First-principles data

[r²SCAN] BaAuF₆ (C2/m, No. 12): magnetic moment = 0.00 μB per atom
[TM] MnTe (F-43m), on the lattice of MgTe: magnetic moment = 2.50 μB per atom
[r²SCAN] Sc₅In₂ (R3̄m, No. 166): magnetic moment = 0.08 μB per atom
[r²SCAN] MoMn₂Co₃B₃ (Pmma, No. 51): magnetic moment = 1.11 μB per atom
[r²SCAN+rVV10] Sr₂₄RuSi₈O₇ (P1̄, No. 2): magnetic moment = 0.00 μB per atom
[GGA-PBEsol] TiSn (P6/mmm, No. 191): magnetic moment = 0.06 μB per atom
[r²SCAN] ordered OsGe₀.₇₅Si₀.₂₅ (R3, No. 146): magnetic moment = 0.00 μB per atom
[r²SCAN] V₄SiTe₄Se₄ (F4̄3m, No. 216): magnetic moment = 0.60 μB per atom
[r²SCAN] CsFe₂As₂ (I4/mmm, No. 139): magnetic moment = 0.00 μB per atom
[r²SCAN+rVV10] Rb3Y3PuSe8 (R-3m): magnetic moment = 0.27 μB per atom
[r²SCAN] FeRuP₂ (P2₁/m, No. 11): magnetic moment = 0.00 μB per atom
[LDA] CrPt₄Pd (Pmmm, No. 47): magnetic moment = 0.19 μB per atom
[r²SCAN+rVV10] Sb2TeSe2 (C2/m): magnetic moment = 0.00 μB per atom
[GGA-PBEsol] rhombohedral Cr₂Se₃, -3% biaxial strain in the (0001) plane: magnetic moment = 1.19 μB per atom
[PBEsol+SOC] FeNi2Ga (P4/mmm), at 7.5 GPa: magnetic moment = 0.75 μB per atom; vs lab value: FeNi2Ga (orthorhombic martensite) at ambient pressure: saturation moment per atom = 0.792 μB (5 K)
[r²SCAN] Rb₃Na₂OsO₆ (C2/m, No. 12): magnetic moment = 0.08 μB per atom
[r²SCAN] YMnC2 (P63/mmc): magnetic moment = 0.00 μB per atom
[r²SCAN+rVV10] RhNi2Ag3 (P4/mmm): magnetic moment = 0.29 μB per atom
[r²SCAN+rVV10] SrRhBi₂ (P4/nmm, No. 129): magnetic moment = 0.10 μB per atom
[r²SCAN+U] Ra₂YMoO₆ (Immm, No. 71): magnetic moment = 0.00 μB per atom
[optB88-vdW] C₆H₆Cl₆FeO₉Ru₂ (P1̄, No. 2), at 1.5 GPa: magnetic moment = 0.13 μB per atom
[HSEsol] Ag₃Mg₈InGa₄Se₁₆ (P4̄m2, No. 115): magnetic moment = 0.00 μB per atom
[LDA] TaMnRh₂ (P4/mmm, No. 123): magnetic moment = 0.50 μB per atom
[r²SCAN+U] Sr₂MnUO₆ (P2₁/c, No. 14): magnetic moment = 0.50 μB per atom
[r²SCAN] Cs₂CuNbTe₄ (Fddd, No. 70): magnetic moment = 0.00 μB per atom
[HSE] ScNiAs (F4̄3m, No. 216): magnetic moment = 0.00 μB per atom
[r²SCAN] La₅Ge₂Sb (I4/mcm, No. 140): magnetic moment = 0.45 μB per atom
[r²SCAN] MoSi2-type Ti₂Zn (I4/mmm, No. 139): magnetic moment = 0.00 μB per atom
[r²SCAN] NiRh₆Zn (C2/m, No. 12): magnetic moment = 0.22 μB per atom
[HSE] KFeO2 (Pbca) (remark: in its own antiferromagnetic order): magnetic moment = 0.00 μB per atom
[r²SCAN] Co4PdSe8 (F-43m): magnetic moment = 0.00 μB per atom
[r²SCAN+rVV10] PbCu₂Te₃ (Imm2, No. 44): magnetic moment = 0.00 μB per atom